According to LDA, AgAsO3 (space group C2/m, No. 12) has a formation energy from the elements of -1.09 eV per atom.
According to r²SCAN, InAsO3 (space group R3m) has a formation energy from the elements of -1.52 eV per atom.
At the r²SCAN level, Hf3Fe8Ga (space group R3m, No. 160) shows a formation energy from the elements of -0.20 eV per atom.
At the r²SCAN level, V2AlN (space group P63/mmc, No. 194) shows a formation energy from the elements of -0.90 eV per atom.
At the HSE06 level, NaBi4Mg2O4F9 (space group Cmc21, No. 36) shows a formation energy from the elements of -2.46 eV per atom.
At the AM05 level, Cs2InCl5 (space group I4mm, No. 107) shows a formation energy from the elements of -1.57 eV per atom.
At the r²SCAN+D3 level, KYbSiS4 (space group P21, No. 4) shows a formation energy from the elements of -1.53 eV per atom.
According to PBEsol, La4SbSe2S (space group Fmmm, No. 69) has a formation energy from the elements of -1.85 eV per atom.
At the r²SCAN+rVV10 level, C7H5BrO2 (space group C2/c) shows a formation energy from the elements of -0.27 eV per atom.
According to r²SCAN+rVV10, Mg2TaN2 (space group P63/mmc) has a formation energy from the elements of -1.04 eV per atom.
At the r²SCAN level, Au2AgPd2Sn (space group P-4m2, No. 115) shows a formation energy from the elements of -0.01 eV per atom.
According to PET-OMat-S (machine-learned potential), Hf2CoIrNi2Si6 (space group R3m, No. 160) (superlattice with a 1 + 1 repeat) has a formation energy from the elements of -0.55 eV per atom.
At the r²SCAN+rVV10 level, Mg2Ga2Se4S (space group P-3m1) shows a formation energy from the elements of -1.08 eV per atom.
According to LDA, Mg2HgZn3O6 (space group P3m1, No. 156) has a formation energy from the elements of -1.90 eV per atom.
According to PBEsol, Hf2W2C3 (space group C2/m) has a formation energy from the elements of -0.61 eV per atom.
According to r²SCAN, YScO2F2 (space group P21, No. 4) has a formation energy from the elements of -4.12 eV per atom.
According to r²SCAN+rVV10, lutetium oxybromide (LuOBr) (space group P4/nmm, No. 129) has a formation energy from the elements of -3.18 eV per atom.
At the r²SCAN level, Np3Rh4P4 (space group Immm, No. 71) shows a formation energy from the elements of -1.14 eV per atom.
According to r²SCAN, Tl2CuPdF6 (space group I4/mmm, No. 139) has a formation energy from the elements of -1.79 eV per atom.
According to AM05, YRh2Sn (space group I4/mmm, No. 139) has a formation energy from the elements of -0.79 eV per atom.
At the SCAN level, Nb2Co2SiGe (space group P-4m2) (remark: doubtful: it includes the strain energy of another functional's geometry) shows a formation energy from the elements of -0.65 eV per atom.
At the r²SCAN level, YHf2NiCu2Al3 (space group Amm2, No. 38) shows a formation energy from the elements of -0.51 eV per atom.
According to MACE-MPA-0 (machine-learned potential), Sr2AgZn (space group Fm-3m, No. 225) has a formation energy from the elements of -0.22 eV per atom.
According to PET-OMAD-S (machine-learned potential), BePb3Sn2Te6 (space group C2/m, No. 12) has a formation energy from the elements of -0.23 eV per atom.